{"formula": "C8H5N4NaO4", "sg": "P-1", "case": "holes", "xc": "r²SCAN with spin–orbit coupling", "remark": "The holes are so heavy that they may hop rather than move in bands, which the calculation assumes", "highest power factor over relaxation time (300 K) [×10¹⁰ W/(m K² s)]": 3.7, "highest power factor over relaxation time (600 K) [×10¹⁰ W/(m K² s)]": 4.0, "highest power factor over relaxation time (900 K) [×10¹⁰ W/(m K² s)]": 3.5}
{"formula": "Sr5As2P6", "sg": "C2/m", "case": "electrons", "xc": "r²SCAN with spin–orbit coupling", "highest power factor over relaxation time (300 K) [×10¹⁰ W/(m K² s)]": 17, "highest power factor over relaxation time (600 K) [×10¹⁰ W/(m K² s)]": 34, "highest power factor over relaxation time (900 K) [×10¹⁰ W/(m K² s)]": 43}
{"formula": "Lu3AlO6", "sg": "R-3", "case": "electrons", "xc": "r²SCAN with spin–orbit coupling", "highest power factor over relaxation time (with a coefficient of at least 100 microvolt per K, 300 K) [×10¹⁰ W/(m K² s)]": 2.7, "highest power factor over relaxation time (with a coefficient of at least 100 microvolt per K, 600 K) [×10¹⁰ W/(m K² s)]": 6.9, "highest power factor over relaxation time (with a coefficient of at least 100 microvolt per K, 900 K) [×10¹⁰ W/(m K² s)]": 12}
{"formula": "stillwellite-type lead borophosphate", "case": "negative charge carriers (e⁻)", "xc": "r²SCAN with spin–orbit coupling", "highest power factor over relaxation time (300 K) [×10¹⁰ W/(m K² s)]": 8.4, "highest power factor over relaxation time (600 K) [×10¹⁰ W/(m K² s)]": 12, "highest power factor over relaxation time (900 K) [×10¹⁰ W/(m K² s)]": 14}